Computed values

HfAu$_2$In in P4/mmm was studied in DFT-r2SCAN, where its cell volume equals 78.30 Å³ and its number of formula units Z equals 1.